Calculated properties

VCuAl [P4/nmm], (001) slab, 8.4 Å slab; PBEsol+DMFT; Sommerfeld coefficient γ: 5.211 mJ/(mol K²)
Ca2IrRhO6 [C2/m]; PBEsol+DMFT; Sommerfeld coefficient γ: 11.60 mJ/(mol K²)
Ni3In2Bi [P-6m2]; PBEsol+DMFT; Sommerfeld coefficient γ: 6.312 mJ/(mol K²)
CaPdP [P63/mmc], -2% (10-10) biaxial strain; PBEsol+DMFT; Sommerfeld coefficient γ: 4.359 mJ/(mol K²)
dichromium carbide (Cr2C) [I4/mcm]; PBEsol+DMFT; Sommerfeld coefficient γ: 7.470 mJ/(mol K²)
LaRhGe [P-6m2], constrained to the LaNiGe lattice; PBEsol+DMFT (remark: doubtful: the k-mesh, or the interpolation on it, may be too coarse); Sommerfeld coefficient γ: 5.682 mJ/(mol K²)
Sc3Rh2In3 [P-62m]; PBEsol+DMFT; Sommerfeld coefficient γ: 16.296 mJ/(mol K²)
SrNiZnGe2 [F222]; PBEsol+DMFT; Sommerfeld coefficient γ: 5.540 mJ/(mol K²)
Pd2B [I4/mcm]; PBEsol+DMFT; Sommerfeld coefficient γ: 2.673 mJ/(mol K²)
Ir3CoSi2 [Pmc21], (110) slab, 3.5 Å slab; PBEsol+DMFT; Sommerfeld coefficient γ: 45.564 mJ/(mol K²)
V2CP2 [C2/m]; PBEsol+DMFT; Sommerfeld coefficient γ: 5.615 mJ/(mol K²)
Sr2NiCuSb2 [P-6m2], -1.2% (0001) biaxial strain; PBEsol+DMFT; Sommerfeld coefficient γ: 10.842 mJ/(mol K²)
Co2Al2Si [P-3m1], +2% axial strain in the [0001] direction; PBEsol+DMFT; Sommerfeld coefficient γ: 8.675 mJ/(mol K²)
VSn2SSe5 [P3m1]; PBEsol+DMFT; Sommerfeld coefficient γ: 46.332 mJ/(mol K²)
VSn2Se4Te2 [C2/m]; PBEsol+DMFT (remark: not the ground state); Sommerfeld coefficient γ: 40.797 mJ/(mol K²)
iron (Fe) [Fm-3m], +1.5% axial strain in the [111] direction; PBEsol+DMFT; Sommerfeld coefficient γ: 7.519 mJ/(mol K²); vs measured: unstrained Fe (Im-3m): Sommerfeld coefficient 5.02 mJ/(mol K²) (low-temperature linear term, rough value)